Simulation summary

| crystal | space group | functional | remark | result |
|---|---|---|---|---|
| cubic Cr3Co2O12 | P213, No. 198 | r2SCAN | - | volume of the unit cell 948.6 Å³; number of formula units Z 4 |
| monoclinic V2MnSr3O8 | P21, No. 4 | r2SCAN+U | - | unit cell volume 355.9 Å³; number of atoms in the cell 28 |
| B2 RuHf | - | PBEsol | - | volume of the conventional unit cell 33.04 Å³; number of atoms in the cell 2 |
| SiSe2 | C222 | HSE06+D3(BJ) | - | unit cell volume (6 atoms) 140.6 Å³ |
| MgMn5Ti(PO4)6 | P1 | r2SCAN+U | - | cell volume (37 atoms) 457.7 Å³ |
| In3GaP3As | Cm | HSE06 | - | unit cell volume 399.0 Å³; number of formula units Z 2 |
| orthorhombic scandium monogermanide (ScGe) | Cmcm, No. 63 | r2SCAN | - | unit cell volume 152.4 Å³; number of formula units Z 4 |
| tetragonal Al8Ag8Ca3Sr | I4mm, No. 107 | PBEsol | - | volume of the conventional unit cell (40 atoms) 819.5 Å³ |
| MgScTiCSn | Pmmm | BEEF-vdW | - | unit cell volume (Z = 1) 85.31 Å³; volume per atom 17.06 Å³ |
| BaSr2S3 | C2/c | MACE-MPA-0 (machine-learned potential) | - | unit cell volume (Z = 4) 718.0 Å³ |
| orthorhombic BiGa2Sr2 | Cmmm, No. 65 | MACE-MPA-0 (machine-learned potential) | - | unit cell volume 300.6 Å³; number of atoms in the cell 10 |
| cubic SnGe | F-43m, No. 216 | CHGNet 0.3.0 (machine-learned potential) | - | conventional cell volume 243.4 Å³; number of formula units Z 4 |
| monoclinic Al3Pt | P21/m, No. 11 | r2SCAN | - | conventional cell volume 130.4 Å³; number of formula units Z 2; volume per atom 16.30 Å³ |
| ZrWGe2Si2 | C2/m | PBEsol | - | unit cell volume 187.2 Å³; number of formula units Z 2; volume per atom 15.60 Å³ |
| triclinic C12H15NO4S | P-1, No. 2 | r2SCAN+rVV10 | - | volume of the conventional unit cell 636.9 Å³; number of atoms in the cell 66 |
| cubic RhRu | Pm-3m, No. 221 | SevenNet-0 (machine-learned potential) | - | unit cell volume (2 atoms) 28.07 Å³ |
| Ru3Al4 | R-3m | SevenNet-l3i5 (machine-learned potential) | - | volume of the unit cell (hexagonal axes, 21 atoms) 318.4 Å³ |
| triclinic Os2La10I15 | P-1, No. 2 | r2SCAN+rVV10 | - | conventional cell volume 1093 Å³; number of atoms in the cell 27 |
| orthorhombic Re2CaBaO6 | Pmc21, No. 26 | HSE06 | - | cell volume 250.6 Å³; number of formula units Z 2; volume per atom 12.53 Å³ |
| Hf2SnS5 | P3m1 | PBE | - | unit cell volume 228.8 Å³; number of formula units Z 1; volume per atom 28.60 Å³ |
| trigonal Zr3STe5 | P3m1, No. 156 | r2SCAN+rVV10 | - | unit cell volume (9 atoms) 266.2 Å³; volume per atom 29.57 Å³ |
| CoNiMn2 | P-6m2 | r2SCAN+rVV10 | doubtful: the run may have ended in a false, metastable or unconverged electronic or spin state | unit cell volume 81.11 Å³; number of formula units Z 2; volume per atom 10.14 Å³ |
| hexagonal Sn3Hf5 | P63/mcm, No. 193 | r2SCAN | - | unit cell volume (Z = 2) 349.1 Å³ |
| tetragonal InYN2 | P4/mmm, No. 123 | MACE-MPA-0 (machine-learned potential) | - | unit cell volume (4 atoms) 56.01 Å³ |
| cubic Zn4VTi | F-43m, No. 216 | HSE06 | not the ground state | cell volume (Z = 4) 359.1 Å³; volume per atom 14.96 Å³ |
| rhombohedral PbSnAlNaO6 | R3, No. 146 | LDA | - | unit cell volume (hexagonal axes, Z = 3) 348.6 Å³ |
| monoclinic Ru2As3P | Pm, No. 6 | PBEsol | - | unit cell volume 95.98 Å³; number of formula units Z 1 |
| orthorhombic magnesium silicon diphosphide (MgSiP2) | Pna21, No. 33 | PBEsol | - | conventional cell volume 333.4 Å³; number of atoms in the cell 16 |
| LaRhGa | Pnma | r2SCAN | - | unit cell volume (Z = 4) 248.5 Å³ |
| monoclinic BiTeSe | C2/m, No. 12 | r2SCAN+rVV10 | - | volume of the unit cell (Z = 4) 394.4 Å³ |
| Si3C | P-4m2 | PBE | - | cell volume V (4 atoms) 59.49 Å³; volume per atom 14.87 Å³ |
| monoclinic FeAsP | P21/c, No. 14 | r2SCAN | - | unit cell volume (12 atoms) 165.1 Å³ |